{"formula": "ordered InP0.25As0.75", "sg": "#38", "xc": "rSCAN", "ΔH_f [eV per atom]": -0.4}
{"formula": "Li2CaZrS4", "sg": "#10", "xc": "DFT (r2SCAN)", "ΔH_f [eV per atom]": -1.9}
{"formula": "cubic Laves phase YAl2", "xc": "hybrid DFT (HSE06)", "ΔH_f [eV per atom]": -0.6, "measured": "formation enthalpy -151 kJ/mol, or -0.523 eV/atom (298 K)"}
{"formula": "Nb8Fe15Ru", "sg": "R-3m", "xc": "DFT (PBEsol)", "ΔH_f [eV per atom]": -0.2}
{"formula": "DyNiGa2", "sg": "#63", "xc": "DFT (r2SCAN)", "ΔH_f [eV per atom]": -0.7}
{"formula": "Ti2Ir3", "sg": "#139", "xc": "DFT (r2SCAN)", "ΔH_f [eV per atom]": -0.7}
{"formula": "C17H14N2O3", "sg": "#2", "xc": "r2SCAN+rVV10", "ΔH_f [eV per atom]": -0.2}
{"formula": "TlAg15Ga16Se24S8", "sg": "P1", "xc": "r2SCANh", "ΔH_f [eV per atom]": -0.6}
{"formula": "Ac2MoSbO8", "sg": "P-1", "xc": "r2SCAN+U", "ΔH_f [eV per atom]": -2.7}
{"formula": "Ca2Cu2Ag", "sg": "#15", "xc": "DFT (r2SCAN)", "ΔH_f [eV per atom]": -0.1}
{"formula": "Cs3RbCd2Cl8", "sg": "P-3m1", "xc": "r2SCAN+rVV10", "ΔH_f [eV per atom]": -1.9}
{"formula": "Np(PO4)Cl", "sg": "C2/m", "xc": "r2SCAN+U", "ΔH_f [eV per atom]": -2.9}
{"formula": "Sr5CaMg", "sg": "#123", "xc": "DFT (r2SCAN)", "ΔH_f [eV per atom]": 0.1}
{"formula": "Ca4YMg5", "sg": "P4/mmm", "xc": "DFT (r2SCAN)", "ΔH_f [eV per atom]": -0.1}
{"formula": "Fr2Li3I4Br", "sg": "#12", "xc": "SOGGA", "ΔH_f [eV per atom]": -1.5}
{"formula": "Na2IrO3", "sg": "#12", "xc": "DFT (r2SCAN)", "ΔH_f [eV per atom]": -1.4}
{"formula": "RuSb2O6", "sg": "#136", "xc": "DFT (r2SCAN)", "ΔH_f [eV per atom]": -1.3}
{"formula": "Mg2AuAg", "sg": "Fm-3m", "case": "started as I4/mmm", "xc": "RPA@r2SCAN", "ΔH_f [eV per atom]": -0.4}
{"formula": "LiSbF6", "sg": "#148", "xc": "DFT (PBEsol)", "ΔH_f [eV per atom]": -2.5}
{"formula": "MoTaO4", "sg": "#10", "xc": "DFT-LDA", "remark": "doubtful: it includes the strain energy of another functional's geometry", "ΔH_f [eV per atom]": -2.3}
{"formula": "MgPd6Te", "sg": "P4/mmm", "xc": "DFT (r2SCAN)", "ΔH_f [eV per atom]": -0.3}
{"formula": "PtWSe4", "sg": "#166", "xc": "revTPSS", "remark": "doubtful: it includes the strain energy of another functional's geometry", "ΔH_f [eV per atom]": -0.2}
{"formula": "Ca2P2O7", "sg": "C2/m", "xc": "BEEF-vdW", "ΔH_f [eV per atom]": -2.8, "measured": "Ca2P2O7 (β, P41): formation enthalpy -798 kcal/mol (298 K)"}
{"formula": "Cu3SiO3", "sg": "#17", "xc": "DFT (r2SCAN)", "ΔH_f [eV per atom]": -1.2}
{"formula": "Pb2CoNbO6", "sg": "#225", "xc": "DFT (PBEsol)", "ΔH_f [eV per atom]": -1.7}
{"formula": "Mn2MoO6", "sg": "P42/mnm", "xc": "r2SCAN+U", "ΔH_f [eV per atom]": -1.9}
{"formula": "FeInO4", "sg": "#109", "xc": "OFR2", "remark": "doubtful: it includes the strain energy of another functional's geometry", "ΔH_f [eV per atom]": -1.2}
{"formula": "La2Y68Th3Mo11O144", "sg": "#1", "xc": "DFT (r2SCAN)", "ΔH_f [eV per atom]": -3.6}
{"formula": "stage-1 LiC6", "xc": "DFT (r2SCAN)", "ΔH_f [eV per atom]": 0.0}
{"formula": "PuOF2", "sg": "C2/c", "xc": "r2SCAN+U", "ΔH_f [eV per atom]": -3.7}
{"formula": "BeGaAlSe4", "sg": "#82", "xc": "DFT (r2SCAN)", "ΔH_f [eV per atom]": -0.9}
{"formula": "Na3Nb2S11", "sg": "#15", "xc": "PET-OMAD-S (machine-learned potential)", "ΔH_f [eV per atom]": -0.8}